Ca4Bi2Te (space group I-42d), at 300 K; r2SCAN+rVV10; force from third-order IFCs as % of that from second-order IFCs at classical thermal displacements: 19; four-phonon scattering as a percentage of all scattering of heat-carrying phonons: 6; percentage contribution of tunneling to thermal conductivity: 11
Sr₂GaTaO₆ (space group C2/m), for T = 600 K; DFT-r2SCAN; force from third-order IFCs as % of that from second-order IFCs at classical thermal displacements: 20; four-phonon scattering as a percentage of all scattering of heat-carrying phonons: 24; percentage contribution of tunneling to thermal conductivity: 30
MnGe₂F₆ (space group P2₁/c), for T = 300 K; r2SCAN+U; force from third-order IFCs as % of that from second-order IFCs at classical thermal displacements: 23; four-phonon scattering as a percentage of all scattering of heat-carrying phonons: 24; percentage contribution of tunneling to thermal conductivity: 37
Sr₄Al₆O₁₂Te (space group I4̄3m), for T = 300 K; DFT-r2SCAN; force from third-order IFCs as % of that from second-order IFCs at classical thermal displacements: 15; four-phonon scattering as a percentage of all scattering of heat-carrying phonons: 13; percentage contribution of tunneling to thermal conductivity: 28
NiCr3(SO4)6 (space group R3), at 300 K; r2SCAN+U; force from third-order IFCs as % of that from second-order IFCs at classical thermal displacements: 14
Sr₃(BO₃)P (space group P6₃/mmc), for T = 300 K; DFT-r2SCAN; force from third-order IFCs as % of that from second-order IFCs at classical thermal displacements: 14; four-phonon scattering as a percentage of all scattering of heat-carrying phonons: 7; percentage contribution of tunneling to thermal conductivity: 6
Ba₄AgSb₃O₁₂ (space group Im3̄m), for T = 300 K; DFT-r2SCAN; force from third-order IFCs as % of that from second-order IFCs at classical thermal displacements: 18; four-phonon scattering as a percentage of all scattering of heat-carrying phonons: 22; percentage contribution of tunneling to thermal conductivity: 36
BiMnWO6 (space group Cc), at 300 K; r2SCAN+U; force from third-order IFCs as % of that from second-order IFCs at classical thermal displacements: 15; four-phonon scattering as a percentage of all scattering of heat-carrying phonons: 11; percentage contribution of tunneling to thermal conductivity: 26
AuPS₂ (space group Pm), for T = 300 K; r2SCAN+rVV10; force from third-order IFCs as % of that from second-order IFCs at classical thermal displacements: 17; four-phonon scattering as a percentage of all scattering of heat-carrying phonons: 16; percentage contribution of tunneling to thermal conductivity: 0.00
CdSiP2 (space group I-42d), at 300 K; DFT-r2SCAN; force from third-order IFCs as % of that from second-order IFCs at classical thermal displacements: 17; four-phonon scattering as a percentage of all scattering of heat-carrying phonons: 11; percentage contribution of tunneling to thermal conductivity: 1
NaGdGeO4 (space group Pnma), at 300 K; DFT-r2SCAN; force from third-order IFCs as % of that from second-order IFCs at classical thermal displacements: 16; four-phonon scattering as a percentage of all scattering of heat-carrying phonons: 5; percentage contribution of tunneling to thermal conductivity: 8
β-AlH₃, for T = 600 K; DFT-r2SCAN; force from third-order IFCs as % of that from second-order IFCs at classical thermal displacements: 26; four-phonon scattering as a percentage of all scattering of heat-carrying phonons: 11; percentage contribution of tunneling to thermal conductivity: 5
Sr₂GaAlSe₅ (space group Cmc2₁), for T = 300 K; r2SCAN+rVV10; force from third-order IFCs as % of that from second-order IFCs at classical thermal displacements: 19; four-phonon scattering as a percentage of all scattering of heat-carrying phonons: 11; percentage contribution of tunneling to thermal conductivity: 19
CaCoOS (space group P6₃mc), for T = 300 K; DFT-r2SCAN; force from third-order IFCs as % of that from second-order IFCs at classical thermal displacements: 20; four-phonon scattering as a percentage of all scattering of heat-carrying phonons: 8; percentage contribution of tunneling to thermal conductivity: 1
HP2-SiS₂, for T = 300 K; DFT-r2SCAN; force from third-order IFCs as % of that from second-order IFCs at classical thermal displacements: 14; four-phonon scattering as a percentage of all scattering of heat-carrying phonons: 10; percentage contribution of tunneling to thermal conductivity: 7
thortveitite-type Sc₂Si₂O₇, for T = 600 K; DFT-r2SCAN; force from third-order IFCs as % of that from second-order IFCs at classical thermal displacements: 19; four-phonon scattering as a percentage of all scattering of heat-carrying phonons: 22; percentage contribution of tunneling to thermal conductivity: 15
MnOF (space group Imma), for T = 300 K; r2SCAN+U; force from third-order IFCs as % of that from second-order IFCs at classical thermal displacements: 17; four-phonon scattering as a percentage of all scattering of heat-carrying phonons: 14; percentage contribution of tunneling to thermal conductivity: 3
Ba₃MnSn₂O₉ (space group P3̄m1), for T = 600 K; r2SCAN+U; force from third-order IFCs as % of that from second-order IFCs at classical thermal displacements: 22; four-phonon scattering as a percentage of all scattering of heat-carrying phonons: 10; percentage contribution of tunneling to thermal conductivity: 19
Cr₅B₃ (space group I4/mcm), for T = 300 K; DFT-r2SCAN; force from third-order IFCs as % of that from second-order IFCs at classical thermal displacements: 11; four-phonon scattering as a percentage of all scattering of heat-carrying phonons: 4; percentage contribution of tunneling to thermal conductivity: 1
Zn5Te4S (space group Imm2), at 300 K; r2SCAN+rVV10; force from third-order IFCs as % of that from second-order IFCs at classical thermal displacements: 22; four-phonon scattering as a percentage of all scattering of heat-carrying phonons: 16; percentage contribution of tunneling to thermal conductivity: 1
Tb3WO6(BO3) (space group P63), at 600 K; DFT-r2SCAN; force from third-order IFCs as % of that from second-order IFCs at classical thermal displacements: 20; four-phonon scattering as a percentage of all scattering of heat-carrying phonons: 9; percentage contribution of tunneling to thermal conductivity: 34
CoAs₂ (space group P2₁/c), for T = 600 K; DFT-r2SCAN; force from third-order IFCs as % of that from second-order IFCs at classical thermal displacements: 18; four-phonon scattering as a percentage of all scattering of heat-carrying phonons: 9; percentage contribution of tunneling to thermal conductivity: 2
Cu₂BeSnSe₄ (space group I4̄), for T = 600 K; DFT-r2SCAN; force from third-order IFCs as % of that from second-order IFCs at classical thermal displacements: 30; four-phonon scattering as a percentage of all scattering of heat-carrying phonons: 23; percentage contribution of tunneling to thermal conductivity: 6
NaNd2OsO6 (space group P21/c), at 600 K; DFT-r2SCAN; force from third-order IFCs as % of that from second-order IFCs at classical thermal displacements: 23; four-phonon scattering as a percentage of all scattering of heat-carrying phonons: 15; percentage contribution of tunneling to thermal conductivity: 27